- wurtzite GaN (space group P63mc), Cd on Ga's site next to interstitial Ga: DFT-HSE06 (remark: shallow levels aren't counted) highest thermodynamically stable charge state 2 e, lowest charge at which the defect is stable 0 e
- beta-Ga2O3, Zr_Ga–S_O center: DFT-HSE06 (remark: S_O–Zr_Ga(+5) may not be converged; the host may rearrange around S_O–Zr_Ga(+5); shallow levels aren't counted) highest thermodynamically stable charge state 5 e
- monoclinic HfO2 (space group P21/c), Lu_Hf–In_Hf center: DFT-HSE06 (remark: the host may rearrange around In_Hf–Lu_Hf(0); shallow levels aren't counted) highest thermodynamically stable charge state 0 e